Simulation summary

r2SCAN run on CrScBC (P6_3mc, #186) finished: volume of the unit cell = 86.80 Å³, number of formula units Z = 2
rigid-ion Morse (force field) run on Sc2ZnO4 (R3m) finished: volume of the unit cell (hexagonal axes, 21 atoms) = 260.3 Å³, volume per atom = 12.39 Å³
HSE06+D3 run on InSbSe3 (Cmc2_1, #36) finished: volume of the unit cell = 537.0 Å³, number of atoms in the cell = 20
r2SCAN run on B3 BeS finished: volume of the unit cell = 115.4 Å³, number of formula units Z = 4
r2SCAN+rVV10 run on Pd5Te3 (C222_1, #20) finished: volume of the unit cell (32 atoms) = 665.3 Å³
r2SCAN run on Ti4AgAl5 (P4/mmm) finished: volume of the unit cell (Z = 1) = 160.8 Å³, volume per atom = 16.08 Å³
PBEsol run on AlP (P63/mmc) finished: volume of the unit cell = 77.85 Å³, number of atoms in the cell = 4, volume per atom = 19.46 Å³
SOGGA run on Cd7S4Se3 (Imm2, #44) finished: volume of the unit cell = 726.3 Å³, number of formula units Z = 2, volume per atom = 25.94 Å³
r2SCAN+U+rVV10 run on MoTl2Cl5 (I4/mcm, #140) finished: volume of the unit cell (32 atoms) = 874.9 Å³
LDA run on Ir3Si2 (P-3m1, #164) finished: volume of the unit cell (Z = 1) = 69.75 Å³, volume per atom = 13.95 Å³
r2SCAN run on TmPt9Sn2 (P-3m1) finished: volume of the unit cell = 197.0 Å³, number of atoms in the cell = 12
r2SCAN+D4 run on GeF2 (P212121) finished: volume of the unit cell = 187.7 Å³, number of atoms in the cell = 12